First-principles data

Compound; Space group; Case; Theory; Remark; Result
Rh contact on SiGe(110); -; -; r²SCAN with HSE06 band edges; -; "electron barrier 0.72 eV; hole barrier 0.32 eV"
Y4TiSi2O9F6; Cmcm, orthorhombic; at 600 K; r²SCAN; -; "frequency below which heat is carried (50%) 70 cm-1; frequency below which heat is carried (90%) 260 cm-1"
LaPb3 on Si(001); -; -; r²SCAN; -; interface energy 0.68 J/m²
vanadium dioxyfluoride; P63/m, hexagonal; -; HSE06, on the structure from r²SCAN, of the electrons alone, at long wavelengths; -; "birefringence in HSE06 0.340; refractive index in HSE06 1.735"
K2HgBr2F2; I4/mmm, tetragonal; -; r²SCAN+rVV10; -; "energy above hull 4 meV/atom; cohesive energy 2.97 eV/atom; density 4.65 g/cm³; formation energy with spin-orbit coupling -1.917 eV/atom"
BiAlTeO6; P-31c, trigonal; CB electrons; HSE06 with spin–orbit coupling; -; "highest power factor over relaxation time (600 K) 18 ×10¹⁰ W/(m K² s); highest power factor over relaxation time (900 K) 25 ×10¹⁰ W/(m K² s)"
CsAgC2; P42/mmc; -; PET-OMat-S+D3(BJ) (machine-learned potential); -; volume 30.1 Å³ per atom
BaCaZnP2; Cmc21, orthorhombic; -; r²SCAN with spin–orbit coupling; The undoped crystal's own electrons and holes change the coefficient by 10 μV/K or more up to 10¹⁸ per cm³ at 900 K, and the second set's often at heavier doping and lower temperature too. Those values hang on the gap, and on giving electrons and holes the same relaxation time. r2SCAN usually makes a gap too narrow. HSE06 gives these bands a gap of 1.18 eV; "undoped Seebeck coefficient with scattering by density of states (600 K) -588 μV/K; undoped Seebeck coefficient with scattering by density of states (900 K) -416 μV/K"
Y3IrO6; R-3; -; HSE06; -; calculated band gap 3.92 eV
a-Ag12Ge16Te72; -; -; r²SCAN+rVV10; a learned potential made the glass; "density 6.019 g/cm³; Young's modulus 26.894 GPa; mean coordination 3.160; mean bond length 2.793 Å; formation energy 0.062 eV/atom"
La2ZnSnS5; Cmc21, orthorhombic; -; r²SCAN shifted to the HSE06 gap; -; "refractive index at 589 nm (along a) 3.28; refractive index at 589 nm (along b) 3.37; refractive index at 589 nm (along c) 3.24"
Na2NpSnSe4; P2/m, monoclinic; -; r²SCAN+rVV10; -; calculated band gap 0.30 eV